First-principles data

At the HSE06 + spin-orbit coupling level, free carriers (electrons) in Al1 Cu1 Ge1 S4 (space group I-4) shows a largest ratio of power factor to scattering time at 300 K with a thermopower of at least 100 μV/K in magnitude of 5.3 ×10¹⁰ W/(m K² s). At the r2SCAN + spin-orbit coupling level, holes in cadmium(II) chromate (CdCrO4) (space group Cmcm) shows a maximum power factor divided by relaxation time at 300 K of 8.1 ×10¹⁰ W/(m K² s), a maximum power factor divided by relaxation time at 600 K of 24 ×10¹⁰ W/(m K² s) and a maximum power factor divided by relaxation time at 900 K of 35 ×10¹⁰ W/(m K² s). According to r2SCAN + spin-orbit coupling, holes in Ge1 Mg1 Se2 (space group P-3m1) (remark: The undoped crystal's own electrons and holes change the coefficient by 10 μV/K or more up to 10¹⁸ per cm³ at 900 K, and the second set's often at heavier doping and lower temperature too. Those values hang on the gap, and on giving electrons and holes the same relaxation time. r2SCAN usually makes a gap too narrow. HSE06 gives these bands a gap of 1.33 eV) has a maximum power factor divided by relaxation time at 300 K of 16 ×10¹⁰ W/(m K² s), a maximum power factor divided by relaxation time at 600 K of 38 ×10¹⁰ W/(m K² s) and a maximum power factor divided by relaxation time at 900 K of 62 ×10¹⁰ W/(m K² s). According to HSE06 + spin-orbit coupling, electrons in InGa4Sb5 (space group R3m) has a maximum power factor divided by relaxation time at 300 K of 9.0 ×10¹⁰ W/(m K² s), a maximum power factor divided by relaxation time at 600 K of 30 ×10¹⁰ W/(m K² s) and a maximum power factor divided by relaxation time at 900 K of 57 ×10¹⁰ W/(m K² s). According to HSE06 + spin-orbit coupling, holes in Ge1 S4 Tl4 (space group Cc) has a maximum power factor divided by relaxation time at 300 K of 12 ×10¹⁰ W/(m K² s), a maximum power factor divided by relaxation time at 600 K of 17 ×10¹⁰ W/(m K² s) and a maximum power factor divided by relaxation time at 900 K of 19 ×10¹⁰ W/(m K² s). According to HSE06 + spin-orbit coupling, free carriers (electrons) in Ba1 Ga2 H2 (space group P-3m1) has a maximum power factor divided by relaxation time at 300 K of 4.7 ×10¹⁰ W/(m K² s), a maximum power factor divided by relaxation time at 600 K of 18 ×10¹⁰ W/(m K² s) and a maximum power factor divided by relaxation time at 900 K of 38 ×10¹⁰ W/(m K² s). According to HSE06 + spin-orbit coupling, holes in NASICON LTP has a maximum power factor divided by relaxation time at 300 K of 7.2 ×10¹⁰ W/(m K² s), a maximum power factor divided by relaxation time at 600 K of 16 ×10¹⁰ W/(m K² s) and a maximum power factor divided by relaxation time at 900 K of 20 ×10¹⁰ W/(m K² s). According to HSE06 + spin-orbit coupling, holes in As7 Ga8 Sb1 (space group F-43m) has a largest ratio of power factor to scattering time at 300 K with a thermopower of at least 100 μV/K in magnitude of 4.9 ×10¹⁰ W/(m K² s), a largest ratio of power factor to scattering time at 600 K with a thermopower of at least 100 μV/K in magnitude of 19 ×10¹⁰ W/(m K² s) and a largest ratio of power factor to scattering time at 900 K with a thermopower of at least 100 μV/K in magnitude of 41 ×10¹⁰ W/(m K² s).